Task: estimate the PET-OMATPES, in a cluster expansion on structures that the potential relaxed and DFT didn't result for Ta4V2N3 (C2/m) (pair: Ta V).
Answer: critical temperature for disordering predicted by a machine-learned interatomic potential's cluster expansion 390 K, complete disordering temperature (MLIP-based cluster expansion) 397 K, anti-site defect concentration at T = 1000 K (MLIP-trained CE) 66.7 % and E_ord (MLIP-CE) 16 meV atom⁻¹